Simulation summary

r2SCAN predicts that MnCuAu6 in C2/m has a log moment slope with log volume of 0.22 and a hydrostatic bulk modulus of 146 GPa. r2SCAN+rVV10 gives La6Se5S in C2/m an interband ε2 (3 eV) of 1.9 and an interband ε2 (5 eV) of 7.0. r2SCAN predicts that HfCuSn in P63mc has a states at the Fermi level of 0.33 per eV per atom. r2SCAN gives Sr3In2Sn9 in Immm a volume of 30.3 Å³/atom. PBE0 predicts that Be on Al's site next to Y on Al's site in wurtzite AlN in P63mc (remark: the host may rearrange around Be_Al–Y_Al(+1)) has a binding energy (positive if they attract) (Be_Al(0) + Y_Al(+1) → Be_Al–Y_Al(+1)) of 0.49 eV. r2SCAN+U+rVV10 predicts that vivianite (Fe3(PO4)2·8H2O) has a vibrational free energy (50 K) of 182 meV/atom, a vibrational free energy (100 K) of 182 meV/atom, a vibrational free energy (200 K) of 176 meV/atom, a vibrational free energy (298 K) of 166 meV/atom, a vibrational free energy (600 K) of 109 meV/atom and a vibrational free energy (1000 K) of -9 meV/atom. PBEsol gives AgAlSiTe4 in I-4 a mean electron effective mass of 0.41 m_e. r2SCAN predicts that LaAlO (102) in P4/nmm has a work function of 2.68 eV. r2SCAN predicts that Ga4SnO7 in Pmn21 has a bulk over shear modulus of 1.68, a longitudinal sound speed of 3.99 km/s, a transverse sound speed of 2.30 km/s, a mean sound speed of 2.56 km/s, a Debye temperature of 311 K and a minimum lattice thermal conductivity of 0.80 W/(m K). HSE06 predicts that CaIn2O4 (calcium indium oxide) in Fd-3m (-1.2% biaxial strain in the (001) plane) has a theoretical smallest direct gap of 3.578 eV, an energy relative to the unstrained cell of 1.597 meV/atom and a mean in-plane stress, positive in tension of -1.513 GPa. When unstrained CaIn2O4 (Pnma) is measured, the band gap is 3.2 eV (powder, approximate, RuO2-loaded photocatalyst). r2SCAN predicts that the (100) surface of EuPdH3 in Pm-3m (ending in EuH over PdH2) has a work function of 2.54 eV. r2SCAN and r2SCAN+rVV10 gives HgGa2Se2 in R-3m a highest polar longitudinal frequency of 246 cm-1. r2SCAN+U predicts that La10Zn6O21 in Fmm2 has a net magnetic moment of 0.00 μB/atom. a learned potential, in random cells that it relaxed and DFT didn't predicts that DyCu2Si2 in I4/mmm (pair: Cu Si) has an ordering energy by a learned potential, in cells that it relaxed and DFT didn't of 230 meV per atom. r2SCAN gives Ta5Ga in Cmmm a volume of 17.5 Å³/atom. r2SCAN+rVV10 gives GaBr2 in Pnna an isochoric specific heat at 298 K of 0.315 J/(g K). r2SCAN+rVV10 predicts that Tl7Sb2 in Im-3m has a states at the Fermi level of 0.39 per eV per atom. r2SCAN+U predicts that Cu2NiGeO4 in Fmm2 has a nearest neighbours (Ge–O) of 1.76 Å, a nearest neighbours (Ni–O) of 1.95 Å and a nearest neighbours (Cu–O) of 2.07 Å. r2SCAN predicts that Ni14IrSn in Amm2 has a sizes of spin moments (with spin-orbit coupling, Ir) of 0.35 μB and a net spin moment (with spin-orbit coupling) of 9.80 μB per formula unit. r2SCAN with HSE06 band edges predicts that La on Ca's site in CaAu2O4 in I41/a (in equilibrium with the phases into which the crystal would decompose) (remark: further charges may be stable) has a formation energy with Fermi level in mid gap of -0.05 eV. PBEsol gives BaAg2Te2 in P-3m1 (remark: doubtful) a mean electronic relative permittivity of 10.22 and a long-wavelength refractive index (mean over directions) of 3.197. r2SCAN predicts that Cs4VSe4 in I41/acd has a volume of 38.0 Å³/atom. mBEEF gives the Cd_Nb defect in fergusonite yttrium orthoniobate (1 in 4) (remark: doubtful: it includes the strain energy of another functional's geometry) a substitution energy of 11.95 eV. r2SCAN gives Ni3Zn in P4/mmm (remark: without LO-TO splitting) a highest zone-center phonon frequency of 282 cm-1.